formula & symmetry & case & method & remark & result \\
\hline
ReO3-type UO$_3$ & - & O vacancy, in equilibrium with the phases into which the crystal would decompose & r²SCAN with HSE06 band edges & further charges may be stable; The perfect crystal gains by a distortion that a defect or a carrier set off in another calculation, so it is probably unstable at 0 K, and these numbers are for the undistorted form & defect formation energy at mid-gap 1.33 eV \\
In$_3$S$_4$ & Cmmm & -3% uniaxial strain along [010] & HSE06 & - & theoretical energy band gap 0.00 eV \\
Cs$_2$AuBr$_5$ & P4/mmm & - & r²SCAN+rVV10 & - & bulk modulus B$_0$ 15 GPa \\
TiMnPdCd & Pmmm & -1.5% biaxial strain in the (010) plane & MS0 & doubtful & DOS within ~0.2 eV of E$_F$ 0.707 states/eV per atom; Fermi-surface average of v$_F$ 3.536 10⁵ m/s; near-E$_F$ spin polarization -16.28 %; largest single-site spin moment (m$_{max}$) 3.241 Bohr magnetons \\